Ho7Au2Te2 (space group C2/m, #12) / r²SCAN / cell volume: 1197 Å³ / number of atoms in the cell: 44 / volume per atom: 27.20 Å³
Cs3RbN6I2 (space group P4, #75) / LDA / volume of the conventional unit cell (12 atoms): 318.4 Å³ / volume per atom: 26.53 Å³
Mg4SnSb (space group P4/mmm, #123) / HSE06 / cell volume (Z = 1): 157.5 Å³
Ag4InSn3Sb4 (space group Pm) / HSE06 / cell volume V (Z = 1): 293.1 Å³